## HfSeS on WS2
r2SCAN+rVV10 results
areal binding energy: 15.70 meV/Å²
interlayer distance: 3.357 Å
potential step due to the interface dipole: 0.018 eV

## Bi2Te3/In2Se3-tet vdW heterojunction
r2SCAN+rVV10 results
areal binding energy: 12.6 meV/Å²
interlayer distance: 3.59 Å
potential step due to the interface dipole: 0.000273 eV

## MoTeS/WSeTe vdW heterojunction
r2SCAN+rVV10 results
remark: unreliable, as it has next to no gap
areal binding energy: 18.5 meV/Å²
interlayer distance: 3.60 Å
potential step due to the interface dipole: 0.364 eV

## ZrNCl/antimonene vdW heterojunction
r2SCAN+rVV10 results
areal binding energy: 10.6 meV/Å²
interlayer distance: 3.65 Å
potential step due to the interface dipole: -0.113 eV

## PtSSe/MgAl2Se4 vdW heterojunction
r2SCAN+rVV10 results
areal binding energy: 12.8 meV/Å²
interlayer distance: 3.56 Å
potential step due to the interface dipole: 0.103 eV

## CH on ZrSeS
r2SCAN+rVV10 results
remark: unreliable, as it has next to no gap
areal binding energy: 13.6 meV/Å²
interlayer distance: 2.73 Å
potential step due to the interface dipole: -0.409 eV

## Bi2Te2Se/PtO2 vdW heterojunction
r2SCAN+rVV10 results
areal binding energy: 15.85 meV/Å²
interlayer distance: 3.071 Å

## PtSeTe/BiClTe vdW heterojunction
r2SCAN+rVV10 results
areal binding energy: 12.7 meV/Å²
interlayer distance: 3.80 Å
potential step due to the interface dipole: -0.0210 eV

## WSeTe on PtSe2
r2SCAN+rVV10 results
areal binding energy: 16.37 meV/Å²
interlayer distance: 3.676 Å
potential step due to the interface dipole: -0.22 eV

## BiOI/HfS2 vdW heterojunction
r2SCAN+rVV10 results
areal binding energy: 12.43 meV/Å²
interlayer distance: 3.547 Å
potential step due to the interface dipole: -0.086 eV

## MoO3/HfNBr vdW heterojunction
r2SCAN+rVV10 results
remark: unreliable, as it has next to no gap
areal binding energy: 9.76 meV/Å²

## CdI2/In2Se3-oct vdW heterojunction
r2SCAN+rVV10 results
areal binding energy: 10.7 meV/Å²
interlayer distance: 3.66 Å
potential step due to the interface dipole: -0.0998 eV

## PtTeS/PtTe2 vdW heterojunction
r2SCAN+rVV10 results
remark: unreliable, as it has next to no gap
areal binding energy: 17.2 meV/Å²
interlayer distance: 3.28 Å
potential step due to the interface dipole: 0.687 eV

## Bi2Se3/GeI2 vdW heterojunction
r2SCAN+rVV10 results
areal binding energy: 11.64 meV/Å²
interlayer distance: 3.552 Å
potential step due to the interface dipole: 0.092 eV

## InSe/MoSi2N4 vdW heterojunction
r2SCAN+rVV10 results
areal binding energy: 15.45 meV/Å²
interlayer distance: 3.382 Å
potential step due to the interface dipole: 0.119 eV

## InSe/SnS2 vdW heterojunction
r2SCAN+rVV10 results
areal binding energy: 11.86 meV/Å²
interlayer distance: 3.45 Å
potential step due to the interface dipole: -0.004 eV

## Sb2Te3/ZrNCl vdW heterojunction
r2SCAN+rVV10 results
areal binding energy: 12.61 meV/Å²
interlayer distance: 3.554 Å
potential step due to the interface dipole: 0.054 eV

## TiNBr/arsenene vdW heterojunction
r2SCAN+rVV10 results
remark: unreliable, as it has next to no gap
areal binding energy: 10.71 meV/Å²
interlayer distance: 3.612 Å
potential step due to the interface dipole: 0.228 eV

## CdI2/Cu2WS4 vdW heterojunction
r2SCAN+rVV10 results
areal binding energy: 10.3 meV/Å²
interlayer distance: 3.51 Å
potential step due to the interface dipole: -0.0520 eV

## PtTeS/WS2 vdW heterojunction
r2SCAN+rVV10 results
areal binding energy: 16.3 meV/Å²
interlayer distance: 3.36 Å
potential step due to the interface dipole: 0.119 eV

## WSeTe on MoTe2
r2SCAN+rVV10 results
areal binding energy: 17.33 meV/Å²
interlayer distance: 3.916 Å
potential step due to the interface dipole: -0.065 eV

## SiH/WSe2 vdW heterojunction
r2SCAN+rVV10 results
areal binding energy: 9.90 meV/Å²
interlayer distance: 2.772 Å
potential step due to the interface dipole: 0.006 eV

## GaS on Sb2Te2Se
r2SCAN+rVV10 results
areal binding energy: 13.39 meV/Å²
interlayer distance: 3.60 Å
potential step due to the interface dipole: -0.011 eV

## CdPSe3/BiClTe vdW heterojunction
r2SCAN+rVV10 results
areal binding energy: 11.8 meV/Å²
interlayer distance: 3.67 Å
potential step due to the interface dipole: -0.0133 eV